{"formula": "Ca3Y2Sn3O12", "sg": "Ia-3d", "case": "temperature: 300", "xc": "Boltzmann equation in PET-MAD, on a structure that the potential relaxed and DFT didn't", "directionally averaged lattice contribution to the thermal conductivity at room temperature (MLFF + BTE) [W m⁻¹ K⁻¹]": 1.34, "lattice contribution to the thermal conductivity at room temperature, maximum over all directions (Boltzmann transport, machine-learnt potential) [W m⁻¹ K⁻¹]": 1.34, "phonon thermal conductivity κph in the direction where it is lowest, from the Boltzmann equation with an ML potential at room temperature [W m⁻¹ K⁻¹]": 1.34, "lattice thermal conductivity anisotropy ratio κ_max/κ_min at room temperature (BTE, machine-learned potential)": 1.00, "orientation-averaged phonon thermal conductivity at room temperature excluding phonon-isotope scattering (BTE with MLIP force constants) [W m⁻¹ K⁻¹]": 1.34, "mode-averaged relative phonon linewidth ⟨Γ/ω⟩ (MLFF + BTE, 300 K) [%]": 5.5}
{"formula": "zircon-type calcium chromate(VI)", "case": "temperature: 300", "xc": "Boltzmann equation in PET-MAD, on a structure that the potential relaxed and DFT didn't", "directionally averaged lattice contribution to the thermal conductivity at room temperature (MLFF + BTE) [W m⁻¹ K⁻¹]": 4.95, "lattice contribution to the thermal conductivity at room temperature, maximum over all directions (Boltzmann transport, machine-learnt potential) [W m⁻¹ K⁻¹]": 6.66, "phonon thermal conductivity κph in the direction where it is lowest, from the Boltzmann equation with an ML potential at room temperature [W m⁻¹ K⁻¹]": 4.10, "lattice thermal conductivity anisotropy ratio κ_max/κ_min at room temperature (BTE, machine-learned potential)": 1.63, "orientation-averaged phonon thermal conductivity at room temperature excluding phonon-isotope scattering (BTE with MLIP force constants) [W m⁻¹ K⁻¹]": 4.98, "mode-averaged relative phonon linewidth ⟨Γ/ω⟩ (MLFF + BTE, 300 K) [%]": 2.8}
{"formula": "K3Na3Sb2", "sg": "P21/m", "case": "temperature: 300", "xc": "Boltzmann equation in PET-MAD, on a structure that the potential relaxed and DFT didn't", "directionally averaged lattice contribution to the thermal conductivity at room temperature (MLFF + BTE) [W m⁻¹ K⁻¹]": 0.62, "lattice contribution to the thermal conductivity at room temperature, maximum over all directions (Boltzmann transport, machine-learnt potential) [W m⁻¹ K⁻¹]": 0.75, "phonon thermal conductivity κph in the direction where it is lowest, from the Boltzmann equation with an ML potential at room temperature [W m⁻¹ K⁻¹]": 0.50, "lattice thermal conductivity anisotropy ratio κ_max/κ_min at room temperature (BTE, machine-learned potential)": 1.49, "orientation-averaged phonon thermal conductivity at room temperature excluding phonon-isotope scattering (BTE with MLIP force constants) [W m⁻¹ K⁻¹]": 0.62, "mode-averaged relative phonon linewidth ⟨Γ/ω⟩ (MLFF + BTE, 300 K) [%]": 5.7}
{"formula": "NaLiS", "sg": "P4/nmm", "case": "temperature: 300", "xc": "Boltzmann equation in PET-MAD (on a structure that the potential relaxed and DFT didn't)", "directionally averaged lattice contribution to the thermal conductivity at room temperature (MLFF + BTE) [W m⁻¹ K⁻¹]": 3.80, "lattice contribution to the thermal conductivity at room temperature, maximum over all directions (Boltzmann transport, machine-learnt potential) [W m⁻¹ K⁻¹]": 4.10, "phonon thermal conductivity κph in the direction where it is lowest, from the Boltzmann equation with an ML potential at room temperature [W m⁻¹ K⁻¹]": 3.30, "lattice thermal conductivity anisotropy ratio κ_max/κ_min at room temperature (BTE, machine-learned potential)": 1.24, "orientation-averaged phonon thermal conductivity at room temperature excluding phonon-isotope scattering (BTE with MLIP force constants) [W m⁻¹ K⁻¹]": 3.90, "mode-averaged relative phonon linewidth ⟨Γ/ω⟩ (MLFF + BTE, 300 K) [%]": 3.0}
{"formula": "YCuS2", "sg": "P3m1", "case": "temperature: 300", "xc": "Boltzmann equation in PET-OMAD (on a structure that the potential relaxed and DFT didn't)", "directionally averaged lattice contribution to the thermal conductivity at room temperature (MLFF + BTE) [W m⁻¹ K⁻¹]": 5.10, "lattice contribution to the thermal conductivity at room temperature, maximum over all directions (Boltzmann transport, machine-learnt potential) [W m⁻¹ K⁻¹]": 5.30, "phonon thermal conductivity κph in the direction where it is lowest, from the Boltzmann equation with an ML potential at room temperature [W m⁻¹ K⁻¹]": 4.70, "lattice thermal conductivity anisotropy ratio κ_max/κ_min at room temperature (BTE, machine-learned potential)": 1.13, "orientation-averaged phonon thermal conductivity at room temperature excluding phonon-isotope scattering (BTE with MLIP force constants) [W m⁻¹ K⁻¹]": 5.10, "mode-averaged relative phonon linewidth ⟨Γ/ω⟩ (MLFF + BTE, 300 K) [%]": 2.3}
{"formula": "LiIrS2", "sg": "P-3m1", "case": "temperature: 300", "xc": "Boltzmann equation in PET-MAD, on a structure that the potential relaxed and DFT didn't", "directionally averaged lattice contribution to the thermal conductivity at room temperature (MLFF + BTE) [W m⁻¹ K⁻¹]": 12.70, "lattice contribution to the thermal conductivity at room temperature, maximum over all directions (Boltzmann transport, machine-learnt potential) [W m⁻¹ K⁻¹]": 17.72, "phonon thermal conductivity κph in the direction where it is lowest, from the Boltzmann equation with an ML potential at room temperature [W m⁻¹ K⁻¹]": 2.68, "lattice thermal conductivity anisotropy ratio κ_max/κ_min at room temperature (BTE, machine-learned potential)": 6.62, "orientation-averaged phonon thermal conductivity at room temperature excluding phonon-isotope scattering (BTE with MLIP force constants) [W m⁻¹ K⁻¹]": 12.86, "mode-averaged relative phonon linewidth ⟨Γ/ω⟩ (MLFF + BTE, 300 K) [%]": 1.4}
{"formula": "LuZnAsO", "sg": "P4/nmm", "case": "temperature: 300", "xc": "Boltzmann equation in PET-OMat (on a structure that the potential relaxed and DFT didn't)", "directionally averaged lattice contribution to the thermal conductivity at room temperature (MLFF + BTE) [W m⁻¹ K⁻¹]": 2.80, "lattice contribution to the thermal conductivity at room temperature, maximum over all directions (Boltzmann transport, machine-learnt potential) [W m⁻¹ K⁻¹]": 3.70, "phonon thermal conductivity κph in the direction where it is lowest, from the Boltzmann equation with an ML potential at room temperature [W m⁻¹ K⁻¹]": 1.10, "lattice thermal conductivity anisotropy ratio κ_max/κ_min at room temperature (BTE, machine-learned potential)": 3.24, "orientation-averaged phonon thermal conductivity at room temperature excluding phonon-isotope scattering (BTE with MLIP force constants) [W m⁻¹ K⁻¹]": 2.80, "mode-averaged relative phonon linewidth ⟨Γ/ω⟩ (MLFF + BTE, 300 K) [%]": 4.3}
{"formula": "BaInPF", "sg": "R-3m", "case": "temperature: 300", "xc": "Boltzmann equation in PET-MAD, on a structure that the potential relaxed and DFT didn't", "directionally averaged lattice contribution to the thermal conductivity at room temperature (MLFF + BTE) [W m⁻¹ K⁻¹]": 6.79, "lattice contribution to the thermal conductivity at room temperature, maximum over all directions (Boltzmann transport, machine-learnt potential) [W m⁻¹ K⁻¹]": 7.25, "phonon thermal conductivity κph in the direction where it is lowest, from the Boltzmann equation with an ML potential at room temperature [W m⁻¹ K⁻¹]": 5.88, "lattice thermal conductivity anisotropy ratio κ_max/κ_min at room temperature (BTE, machine-learned potential)": 1.23, "orientation-averaged phonon thermal conductivity at room temperature excluding phonon-isotope scattering (BTE with MLIP force constants) [W m⁻¹ K⁻¹]": 6.82, "mode-averaged relative phonon linewidth ⟨Γ/ω⟩ (MLFF + BTE, 300 K) [%]": 1.5}
{"formula": "LaHoO2Te", "sg": "P4/nmm", "case": "temperature: 300", "xc": "Boltzmann equation in PET-OMat, on a structure that the potential relaxed and DFT didn't", "directionally averaged lattice contribution to the thermal conductivity at room temperature (MLFF + BTE) [W m⁻¹ K⁻¹]": 7.21, "lattice contribution to the thermal conductivity at room temperature, maximum over all directions (Boltzmann transport, machine-learnt potential) [W m⁻¹ K⁻¹]": 9.76, "phonon thermal conductivity κph in the direction where it is lowest, from the Boltzmann equation with an ML potential at room temperature [W m⁻¹ K⁻¹]": 2.12, "lattice thermal conductivity anisotropy ratio κ_max/κ_min at room temperature (BTE, machine-learned potential)": 4.60, "orientation-averaged phonon thermal conductivity at room temperature excluding phonon-isotope scattering (BTE with MLIP force constants) [W m⁻¹ K⁻¹]": 7.32, "mode-averaged relative phonon linewidth ⟨Γ/ω⟩ (MLFF + BTE, 300 K) [%]": 1.5}
{"formula": "Zn2TiGeN4", "sg": "I-4", "case": "temperature: 300", "xc": "Boltzmann equation in PET-MAD, on a structure that the potential relaxed and DFT didn't", "directionally averaged lattice contribution to the thermal conductivity at room temperature (MLFF + BTE) [W m⁻¹ K⁻¹]": 44.45, "lattice contribution to the thermal conductivity at room temperature, maximum over all directions (Boltzmann transport, machine-learnt potential) [W m⁻¹ K⁻¹]": 45.39, "phonon thermal conductivity κph in the direction where it is lowest, from the Boltzmann equation with an ML potential at room temperature [W m⁻¹ K⁻¹]": 43.98, "lattice thermal conductivity anisotropy ratio κ_max/κ_min at room temperature (BTE, machine-learned potential)": 1.03, "orientation-averaged phonon thermal conductivity at room temperature excluding phonon-isotope scattering (BTE with MLIP force constants) [W m⁻¹ K⁻¹]": 47.46, "mode-averaged relative phonon linewidth ⟨Γ/ω⟩ (MLFF + BTE, 300 K) [%]": 0.8}
{"formula": "CeTh2O4Se2", "sg": "I4mm", "case": "temperature: 300", "xc": "Boltzmann equation in PET-OMat (on a structure that the potential relaxed and DFT didn't)", "directionally averaged lattice contribution to the thermal conductivity at room temperature (MLFF + BTE) [W m⁻¹ K⁻¹]": 4.80, "lattice contribution to the thermal conductivity at room temperature, maximum over all directions (Boltzmann transport, machine-learnt potential) [W m⁻¹ K⁻¹]": 6.20, "phonon thermal conductivity κph in the direction where it is lowest, from the Boltzmann equation with an ML potential at room temperature [W m⁻¹ K⁻¹]": 2.10, "lattice thermal conductivity anisotropy ratio κ_max/κ_min at room temperature (BTE, machine-learned potential)": 3.00, "orientation-averaged phonon thermal conductivity at room temperature excluding phonon-isotope scattering (BTE with MLIP force constants) [W m⁻¹ K⁻¹]": 4.90, "mode-averaged relative phonon linewidth ⟨Γ/ω⟩ (MLFF + BTE, 300 K) [%]": 2.4}
{"formula": "post-perovskite sodium trifluorozincate", "case": "temperature: 300", "xc": "Boltzmann equation in PET-MAD (on a structure that the potential relaxed and DFT didn't)", "directionally averaged lattice contribution to the thermal conductivity at room temperature (MLFF + BTE) [W m⁻¹ K⁻¹]": 2.70, "lattice contribution to the thermal conductivity at room temperature, maximum over all directions (Boltzmann transport, machine-learnt potential) [W m⁻¹ K⁻¹]": 3.40, "phonon thermal conductivity κph in the direction where it is lowest, from the Boltzmann equation with an ML potential at room temperature [W m⁻¹ K⁻¹]": 1.90, "lattice thermal conductivity anisotropy ratio κ_max/κ_min at room temperature (BTE, machine-learned potential)": 1.79, "orientation-averaged phonon thermal conductivity at room temperature excluding phonon-isotope scattering (BTE with MLIP force constants) [W m⁻¹ K⁻¹]": 2.80, "mode-averaged relative phonon linewidth ⟨Γ/ω⟩ (MLFF + BTE, 300 K) [%]": 5.8}
{"formula": "RbCaSb", "sg": "Pnma", "case": "temperature: 300", "xc": "Boltzmann equation in PET-MAD (on a structure that the potential relaxed and DFT didn't)", "directionally averaged lattice contribution to the thermal conductivity at room temperature (MLFF + BTE) [W m⁻¹ K⁻¹]": 1.80, "lattice contribution to the thermal conductivity at room temperature, maximum over all directions (Boltzmann transport, machine-learnt potential) [W m⁻¹ K⁻¹]": 2.40, "phonon thermal conductivity κph in the direction where it is lowest, from the Boltzmann equation with an ML potential at room temperature [W m⁻¹ K⁻¹]": 1.40, "lattice thermal conductivity anisotropy ratio κ_max/κ_min at room temperature (BTE, machine-learned potential)": 1.67, "orientation-averaged phonon thermal conductivity at room temperature excluding phonon-isotope scattering (BTE with MLIP force constants) [W m⁻¹ K⁻¹]": 1.80, "mode-averaged relative phonon linewidth ⟨Γ/ω⟩ (MLFF + BTE, 300 K) [%]": 1.4}
{"formula": "Y2Mg3P4", "sg": "P3m1", "case": "temperature: 300", "xc": "Boltzmann equation in PET-MAD, on a structure that the potential relaxed and DFT didn't", "directionally averaged lattice contribution to the thermal conductivity at room temperature (MLFF + BTE) [W m⁻¹ K⁻¹]": 3.92, "lattice contribution to the thermal conductivity at room temperature, maximum over all directions (Boltzmann transport, machine-learnt potential) [W m⁻¹ K⁻¹]": 4.85, "phonon thermal conductivity κph in the direction where it is lowest, from the Boltzmann equation with an ML potential at room temperature [W m⁻¹ K⁻¹]": 2.06, "lattice thermal conductivity anisotropy ratio κ_max/κ_min at room temperature (BTE, machine-learned potential)": 2.35, "orientation-averaged phonon thermal conductivity at room temperature excluding phonon-isotope scattering (BTE with MLIP force constants) [W m⁻¹ K⁻¹]": 3.95, "mode-averaged relative phonon linewidth ⟨Γ/ω⟩ (MLFF + BTE, 300 K) [%]": 2.1}
{"formula": "Rb2SnAs2", "sg": "Ibam", "case": "temperature: 300", "xc": "Boltzmann equation in PET-OMAD, on a structure that the potential relaxed and DFT didn't", "directionally averaged lattice contribution to the thermal conductivity at room temperature (MLFF + BTE) [W m⁻¹ K⁻¹]": 0.60, "lattice contribution to the thermal conductivity at room temperature, maximum over all directions (Boltzmann transport, machine-learnt potential) [W m⁻¹ K⁻¹]": 0.93, "phonon thermal conductivity κph in the direction where it is lowest, from the Boltzmann equation with an ML potential at room temperature [W m⁻¹ K⁻¹]": 0.43, "lattice thermal conductivity anisotropy ratio κ_max/κ_min at room temperature (BTE, machine-learned potential)": 2.17, "orientation-averaged phonon thermal conductivity at room temperature excluding phonon-isotope scattering (BTE with MLIP force constants) [W m⁻¹ K⁻¹]": 0.60, "mode-averaged relative phonon linewidth ⟨Γ/ω⟩ (MLFF + BTE, 300 K) [%]": 5.3}
{"formula": "La2AlRhO6", "sg": "R-3", "case": "temperature: 300", "xc": "Boltzmann equation in PET-MAD (on a structure that the potential relaxed and DFT didn't)", "directionally averaged lattice contribution to the thermal conductivity at room temperature (MLFF + BTE) [W m⁻¹ K⁻¹]": 2.70, "lattice contribution to the thermal conductivity at room temperature, maximum over all directions (Boltzmann transport, machine-learnt potential) [W m⁻¹ K⁻¹]": 3.30, "phonon thermal conductivity κph in the direction where it is lowest, from the Boltzmann equation with an ML potential at room temperature [W m⁻¹ K⁻¹]": 2.40, "lattice thermal conductivity anisotropy ratio κ_max/κ_min at room temperature (BTE, machine-learned potential)": 1.39, "orientation-averaged phonon thermal conductivity at room temperature excluding phonon-isotope scattering (BTE with MLIP force constants) [W m⁻¹ K⁻¹]": 2.70, "mode-averaged relative phonon linewidth ⟨Γ/ω⟩ (MLFF + BTE, 300 K) [%]": 3.7}
{"formula": "InGaB2O6", "sg": "R-3", "case": "temperature: 300", "xc": "Boltzmann equation in PET-OMAD, on a structure that the potential relaxed and DFT didn't", "directionally averaged lattice contribution to the thermal conductivity at room temperature (MLFF + BTE) [W m⁻¹ K⁻¹]": 13.12, "lattice contribution to the thermal conductivity at room temperature, maximum over all directions (Boltzmann transport, machine-learnt potential) [W m⁻¹ K⁻¹]": 13.63, "phonon thermal conductivity κph in the direction where it is lowest, from the Boltzmann equation with an ML potential at room temperature [W m⁻¹ K⁻¹]": 12.86, "lattice thermal conductivity anisotropy ratio κ_max/κ_min at room temperature (BTE, machine-learned potential)": 1.06, "orientation-averaged phonon thermal conductivity at room temperature excluding phonon-isotope scattering (BTE with MLIP force constants) [W m⁻¹ K⁻¹]": 13.25, "mode-averaged relative phonon linewidth ⟨Γ/ω⟩ (MLFF + BTE, 300 K) [%]": 1.2}
{"formula": "KAl2TaO6", "sg": "R-3", "case": "temperature: 300", "xc": "Boltzmann equation in PET-MAD, on a structure that the potential relaxed and DFT didn't", "directionally averaged lattice contribution to the thermal conductivity at room temperature (MLFF + BTE) [W m⁻¹ K⁻¹]": 4.30, "lattice contribution to the thermal conductivity at room temperature, maximum over all directions (Boltzmann transport, machine-learnt potential) [W m⁻¹ K⁻¹]": 5.77, "phonon thermal conductivity κph in the direction where it is lowest, from the Boltzmann equation with an ML potential at room temperature [W m⁻¹ K⁻¹]": 1.35, "lattice thermal conductivity anisotropy ratio κ_max/κ_min at room temperature (BTE, machine-learned potential)": 4.26, "orientation-averaged phonon thermal conductivity at room temperature excluding phonon-isotope scattering (BTE with MLIP force constants) [W m⁻¹ K⁻¹]": 4.31, "mode-averaged relative phonon linewidth ⟨Γ/ω⟩ (MLFF + BTE, 300 K) [%]": 3.0}
{"formula": "sodium metaplumbate", "sg": "C2/m", "case": "temperature: 300", "xc": "Boltzmann equation in PET-MAD, on a structure that the potential relaxed and DFT didn't", "directionally averaged lattice contribution to the thermal conductivity at room temperature (MLFF + BTE) [W m⁻¹ K⁻¹]": 3.86, "lattice contribution to the thermal conductivity at room temperature, maximum over all directions (Boltzmann transport, machine-learnt potential) [W m⁻¹ K⁻¹]": 4.76, "phonon thermal conductivity κph in the direction where it is lowest, from the Boltzmann equation with an ML potential at room temperature [W m⁻¹ K⁻¹]": 2.78, "lattice thermal conductivity anisotropy ratio κ_max/κ_min at room temperature (BTE, machine-learned potential)": 1.71, "orientation-averaged phonon thermal conductivity at room temperature excluding phonon-isotope scattering (BTE with MLIP force constants) [W m⁻¹ K⁻¹]": 3.86, "mode-averaged relative phonon linewidth ⟨Γ/ω⟩ (MLFF + BTE, 300 K) [%]": 2.8}
{"formula": "PbZrO4", "sg": "P2/c", "case": "temperature: 300", "xc": "Boltzmann equation in PET-OMAD (on a structure that the potential relaxed and DFT didn't)", "directionally averaged lattice contribution to the thermal conductivity at room temperature (MLFF + BTE) [W m⁻¹ K⁻¹]": 6.70, "lattice contribution to the thermal conductivity at room temperature, maximum over all directions (Boltzmann transport, machine-learnt potential) [W m⁻¹ K⁻¹]": 7.90, "phonon thermal conductivity κph in the direction where it is lowest, from the Boltzmann equation with an ML potential at room temperature [W m⁻¹ K⁻¹]": 5.10, "lattice thermal conductivity anisotropy ratio κ_max/κ_min at room temperature (BTE, machine-learned potential)": 1.54, "orientation-averaged phonon thermal conductivity at room temperature excluding phonon-isotope scattering (BTE with MLIP force constants) [W m⁻¹ K⁻¹]": 6.70, "mode-averaged relative phonon linewidth ⟨Γ/ω⟩ (MLFF + BTE, 300 K) [%]": 2.1}
{"formula": "RaSn2P2", "sg": "P42mc", "case": "temperature: 300", "xc": "Boltzmann equation in PET-MAD, on a structure that the potential relaxed and DFT didn't", "directionally averaged lattice contribution to the thermal conductivity at room temperature (MLFF + BTE) [W m⁻¹ K⁻¹]": 0.83, "lattice contribution to the thermal conductivity at room temperature, maximum over all directions (Boltzmann transport, machine-learnt potential) [W m⁻¹ K⁻¹]": 0.91, "phonon thermal conductivity κph in the direction where it is lowest, from the Boltzmann equation with an ML potential at room temperature [W m⁻¹ K⁻¹]": 0.79, "lattice thermal conductivity anisotropy ratio κ_max/κ_min at room temperature (BTE, machine-learned potential)": 1.15, "orientation-averaged phonon thermal conductivity at room temperature excluding phonon-isotope scattering (BTE with MLIP force constants) [W m⁻¹ K⁻¹]": 0.84, "mode-averaged relative phonon linewidth ⟨Γ/ω⟩ (MLFF + BTE, 300 K) [%]": 2.2}
{"formula": "KSb", "sg": "I41/a", "case": "temperature: 300", "xc": "Boltzmann equation in PET-MAD, on a structure that the potential relaxed and DFT didn't", "directionally averaged lattice contribution to the thermal conductivity at room temperature (MLFF + BTE) [W m⁻¹ K⁻¹]": 0.51, "lattice contribution to the thermal conductivity at room temperature, maximum over all directions (Boltzmann transport, machine-learnt potential) [W m⁻¹ K⁻¹]": 0.62, "phonon thermal conductivity κph in the direction where it is lowest, from the Boltzmann equation with an ML potential at room temperature [W m⁻¹ K⁻¹]": 0.46, "lattice thermal conductivity anisotropy ratio κ_max/κ_min at room temperature (BTE, machine-learned potential)": 1.34, "orientation-averaged phonon thermal conductivity at room temperature excluding phonon-isotope scattering (BTE with MLIP force constants) [W m⁻¹ K⁻¹]": 0.51, "mode-averaged relative phonon linewidth ⟨Γ/ω⟩ (MLFF + BTE, 300 K) [%]": 4.0}
{"formula": "Cs2NbAsO2", "sg": "Cmc21", "case": "temperature: 300", "xc": "Boltzmann equation in PET-MAD, on a structure that the potential relaxed and DFT didn't", "directionally averaged lattice contribution to the thermal conductivity at room temperature (MLFF + BTE) [W m⁻¹ K⁻¹]": 0.44, "lattice contribution to the thermal conductivity at room temperature, maximum over all directions (Boltzmann transport, machine-learnt potential) [W m⁻¹ K⁻¹]": 0.54, "phonon thermal conductivity κph in the direction where it is lowest, from the Boltzmann equation with an ML potential at room temperature [W m⁻¹ K⁻¹]": 0.37, "lattice thermal conductivity anisotropy ratio κ_max/κ_min at room temperature (BTE, machine-learned potential)": 1.46, "orientation-averaged phonon thermal conductivity at room temperature excluding phonon-isotope scattering (BTE with MLIP force constants) [W m⁻¹ K⁻¹]": 0.45, "mode-averaged relative phonon linewidth ⟨Γ/ω⟩ (MLFF + BTE, 300 K) [%]": 7.6}
{"formula": "ZnAc2SnO6", "sg": "P21/c", "case": "temperature: 300", "xc": "Boltzmann equation in PET-MAD, on a structure that the potential relaxed and DFT didn't", "directionally averaged lattice contribution to the thermal conductivity at room temperature (MLFF + BTE) [W m⁻¹ K⁻¹]": 1.89, "lattice contribution to the thermal conductivity at room temperature, maximum over all directions (Boltzmann transport, machine-learnt potential) [W m⁻¹ K⁻¹]": 1.95, "phonon thermal conductivity κph in the direction where it is lowest, from the Boltzmann equation with an ML potential at room temperature [W m⁻¹ K⁻¹]": 1.84, "lattice thermal conductivity anisotropy ratio κ_max/κ_min at room temperature (BTE, machine-learned potential)": 1.06, "orientation-averaged phonon thermal conductivity at room temperature excluding phonon-isotope scattering (BTE with MLIP force constants) [W m⁻¹ K⁻¹]": 1.90, "mode-averaged relative phonon linewidth ⟨Γ/ω⟩ (MLFF + BTE, 300 K) [%]": 5.1}